DFT results

orthorhombic Y2OSe2 (Pnma) by PBEsol -> unit cell volume 426.2 Å³, number of atoms in the cell 20
monoclinic Sc4Mo2In3C3 (C2/c) by r2SCAN -> volume of the conventional unit cell 799.2 Å³, number of atoms in the cell 48
galena (PbS) (Fm-3m) by LDA -> unit cell volume (Z = 4) 203.4 Å³
tetragonal Y2Hf2O5Se2 (I4/mmm) by r2SCAN+rVV10 -> volume of the conventional unit cell (Z = 2) 375.5 Å³, volume per atom 17.07 Å³
trigonal Mg2SiO4 (P-3m1) by rigid-ion Morse (force field) -> unit cell volume (14 atoms) 150.8 Å³
cubic LiTaOsSn (F-43m) by HSE06 -> volume of the unit cell (16 atoms) 249.7 Å³, volume per atom 15.60 Å³
rhombohedral Yb2HfTa2C5 (R-3m) by r2SCAN -> cell volume (hexagonal axes, 30 atoms) 379.5 Å³
monoclinic PdAu2Sn2Sb2 (C2/m) by r2SCAN -> unit cell volume (14 atoms) 326.0 Å³, volume per atom 23.28 Å³
ScAlCTe (R3m) by PBEsol -> volume of the conventional unit cell (hexagonal axes) 256.5 Å³, number of atoms in the cell 12
trigonal CsTh2Sb3 (P-3m1) by r2SCAN+rVV10 -> unit cell volume (6 atoms) 231.8 Å³
tetragonal ZrRu2Zn (P4/mmm) by SevenNet-0 (machine-learned potential) -> cell volume V (Z = 1) 63.60 Å³
C11H20As2O3 (P1) by rVV10 -> volume of the conventional unit cell (Z = 1) 354.9 Å³, volume per atom 9.859 Å³